DFT results

Ga2Al2P3As (Fmm2, #42)
functional: rev-vdW-DF2
volume per atom: 21 Å3/atom